First-principles data

r2SCAN meta-GGA gives SrMgAu2Zn2 in No. 164 (remark: metallic, and in good metals electrons carry most of the heat) an electronic thermal conductivity κ_e at 300 K estimated using the Wiedemann-Franz law of 65 W/mK, a K/μ of 2.48, a P-wave velocity V_P of 3.48 km/s, a shear-wave speed c_s of 1.78 km/s, an average elastic wave velocity v_m of 1.99 km/s, a Debye characteristic temperature of 215 K and a minimum lattice thermal conductivity of 0.51 W/mK. r2SCAN meta-GGA predicts that NbNi6Al in No. 123 (remark: metallic, and in good metals electrons carry most of the heat) has an electronic thermal conductivity κ_e at 300 K estimated using the Wiedemann-Franz law of 43 W/mK, a K/μ of 1.99, a P-wave velocity V_P of 6.51 km/s, a shear-wave speed c_s of 3.57 km/s, an average elastic wave velocity v_m of 3.98 km/s, a Debye characteristic temperature of 526 K and a minimum lattice thermal conductivity of 1.5 W/mK. r2SCAN meta-GGA predicts that LaMg4Ga3 in P4/mmm (remark: metallic, and in good metals electrons carry most of the heat) has an electronic thermal conductivity κ_e at 300 K estimated using the Wiedemann-Franz law of 48 W/mK, a K/μ of 1.39, a P-wave velocity V_P of 5.09 km/s, a shear-wave speed c_s of 3.09 km/s, an average elastic wave velocity v_m of 3.41 km/s, a Debye characteristic temperature of 360 K and a minimum lattice thermal conductivity of 0.79 W/mK. r2SCAN meta-GGA predicts that gamma-Nb4N3 in No. 139 (at a temperature of 300 K) (remark: metallic, and in good metals electrons carry most of the heat; the lattice part leaves out scattering by electrons, so may be too high) has an electronic thermal conductivity κ_e at 300 K estimated using the Wiedemann-Franz law of 20 W/mK, a lattice thermal conductivity along the a axis of 35 W/mK, a κ_ph ∥ b of 35 W/mK and a c-axis phonon thermal conductivity k_ph of 26 W/mK.